Calculated properties

huntite-type YGa3(BO3)4 (R32), electrons; r²SCAN+SOC; maximum PF/τ at 300 K with a Seebeck coefficient of at least 100 μV/K in magnitude 7.3 ×10¹⁰ W/(m K² s)
Ca2MgO3 (Immm), holes; HSE06+SOC; peak relaxation-time-normalized power factor at 300 K 13 ×10¹⁰ W/(m K² s); peak relaxation-time-normalized power factor at 600 K 38 ×10¹⁰ W/(m K² s); peak relaxation-time-normalized power factor at 900 K 59 ×10¹⁰ W/(m K² s)
Ca2LaAgSe4 (P2/m), electrons; r²SCAN+SOC; peak relaxation-time-normalized power factor at 300 K 8.0 ×10¹⁰ W/(m K² s); peak relaxation-time-normalized power factor at 600 K 18 ×10¹⁰ W/(m K² s); peak relaxation-time-normalized power factor at 900 K 26 ×10¹⁰ W/(m K² s)
CsNbF6 (R-3), electrons; HSE06+SOC (remark: The electrons are so heavy that they may hop rather than move in bands, which the calculation assumes); peak relaxation-time-normalized power factor at 300 K 3.5 ×10¹⁰ W/(m K² s); peak relaxation-time-normalized power factor at 600 K 2.0 ×10¹⁰ W/(m K² s); peak relaxation-time-normalized power factor at 900 K 1.4 ×10¹⁰ W/(m K² s)
BaSr2Bi2 (P-3m1), holes; r²SCAN+SOC (remark: The undoped crystal's own electrons and holes change the coefficient by 10 μV/K or more up to 10¹⁸ per cm³ at 900 K, and the second set's often at heavier doping and lower temperature too. Those values hang on the gap, and on giving electrons and holes the same relaxation time. r2SCAN usually makes a gap too narrow. HSE06 gives these bands a gap of 1.01 eV); peak relaxation-time-normalized power factor at 600 K 15 ×10¹⁰ W/(m K² s); peak relaxation-time-normalized power factor at 900 K 20 ×10¹⁰ W/(m K² s)
monoclinic fergusonite LuNbO4, electrons; r²SCAN+SOC; peak relaxation-time-normalized power factor at 300 K 21 ×10¹⁰ W/(m K² s); peak relaxation-time-normalized power factor at 600 K 36 ×10¹⁰ W/(m K² s); peak relaxation-time-normalized power factor at 900 K 39 ×10¹⁰ W/(m K² s)
half-Heusler TbNiSb, holes; r²SCAN+SOC (remark: The undoped crystal's own electrons and holes change the coefficient by 10 μV/K or more up to 10¹⁹ per cm³ at 600 K and up to 10²⁰ at 900 K, and the second set's often at heavier doping and lower temperature too. Those values hang on the gap, and on giving electrons and holes the same relaxation time. In the DFT code and without spin-orbit coupling, HSE06 gives these bands a gap of 0.47 eV); peak relaxation-time-normalized power factor at 300 K 9.9 ×10¹⁰ W/(m K² s); peak relaxation-time-normalized power factor at 600 K 28 ×10¹⁰ W/(m K² s); peak relaxation-time-normalized power factor at 900 K 49 ×10¹⁰ W/(m K² s)
CdZnSi2P4 (I-4), electrons; r²SCAN+SOC; peak relaxation-time-normalized power factor at 300 K 11 ×10¹⁰ W/(m K² s); peak relaxation-time-normalized power factor at 600 K 33 ×10¹⁰ W/(m K² s); peak relaxation-time-normalized power factor at 900 K 64 ×10¹⁰ W/(m K² s)
Sr3Ga2O6 (I4/mmm), holes; HSE06+SOC; peak relaxation-time-normalized power factor at 300 K 7.1 ×10¹⁰ W/(m K² s); peak relaxation-time-normalized power factor at 600 K 25 ×10¹⁰ W/(m K² s); peak relaxation-time-normalized power factor at 900 K 48 ×10¹⁰ W/(m K² s)
Bi2Te3-type In2Te3, holes; r²SCAN+SOC (remark: The undoped crystal's own electrons and holes change the coefficient by 10 μV/K or more up to 10²¹ per cm³ at 300 K, up to 10²¹ at 600 K and up to 10²¹ at 900 K, and the second set's often at heavier doping and lower temperature too. Those values hang on the overlap, and on giving electrons and holes the same relaxation time. r2SCAN can close a real gap. HSE06 gives these bands no gap); peak relaxation-time-normalized power factor at 300 K 0.20 ×10¹⁰ W/(m K² s); peak relaxation-time-normalized power factor at 600 K 0.32 ×10¹⁰ W/(m K² s)
AuAlTe2 (Pccm), electrons; HSE06+SOC; maximum PF/τ at 900 K with a Seebeck coefficient of at least 100 μV/K in magnitude 13 ×10¹⁰ W/(m K² s)
Sr2BiSbO6 (C2/m), electrons; HSE06+SOC; maximum PF/τ at 300 K with a Seebeck coefficient of at least 100 μV/K in magnitude 5.4 ×10¹⁰ W/(m K² s); maximum PF/τ at 600 K with a Seebeck coefficient of at least 100 μV/K in magnitude 28 ×10¹⁰ W/(m K² s)
AgCuInGaTe4 (I-4), electrons; r²SCAN+SOC (remark: The undoped crystal's own electrons and holes change the coefficient by 10 μV/K or more up to 10¹⁸ per cm³ at 900 K, and the second set's often at heavier doping and lower temperature too. Those values hang on the gap, and on giving electrons and holes the same relaxation time. r2SCAN usually makes a gap too narrow. HSE06 gives these bands a gap of 0.90 eV); peak relaxation-time-normalized power factor at 300 K 3.1 ×10¹⁰ W/(m K² s); peak relaxation-time-normalized power factor at 600 K 12 ×10¹⁰ W/(m K² s); peak relaxation-time-normalized power factor at 900 K 27 ×10¹⁰ W/(m K² s)
Ga2S3 (Cm), electrons; r²SCAN+SOC; maximum PF/τ at 300 K with a Seebeck coefficient of at least 100 μV/K in magnitude 7.8 ×10¹⁰ W/(m K² s)
Mg3ZnO4 (Pm-3m), holes; r²SCAN+SOC; peak relaxation-time-normalized power factor at 300 K 37 ×10¹⁰ W/(m K² s); peak relaxation-time-normalized power factor at 600 K 67 ×10¹⁰ W/(m K² s); peak relaxation-time-normalized power factor at 900 K 93 ×10¹⁰ W/(m K² s)
Ba2MgBiSb (Cmc21), holes; HSE06+SOC; maximum PF/τ at 300 K with a Seebeck coefficient of at least 100 μV/K in magnitude 4.2 ×10¹⁰ W/(m K² s)